Simulation summary

Calculations on AlTa2O6 (P21/c) with r²SCANh (remark: without LO-TO splitting) yield a highest optical phonon frequency at Γ of 872 1/cm.

With DFT (r2SCAN), we obtain for A15 Mo3Sn (Pm-3n, no. 223) (+1.6% biaxial strain in the (110) plane, other dimensions held) (remark: without LO-TO splitting) a highest optical phonon frequency at Γ of 230 1/cm.

With DFT-PBEsol, we obtain for orthorhombic indium(III) tungstate (+1.5% biaxial strain in the (001) plane) (remark: without LO-TO splitting) a highest optical phonon frequency at Γ of 1011 1/cm.

Calculations on CaYLiS3 (C2/m, no. 12) with DFT (r2SCAN) (remark: without LO-TO splitting) yield a highest optical phonon frequency at Γ of 413 1/cm.